HSE06 predicts that La on Hf's site next to Sr on Hf's site in monoclinic HfO2 [P21/c] (remark: the host may rearrange around La_Hf–Sr_Hf(0); the host may rearrange around La_Hf–Sr_Hf(-1)) has a transition level above valence band (0/-1) of 0.91 eV and a transition level below conduction band (0/-1) of 4.78 eV.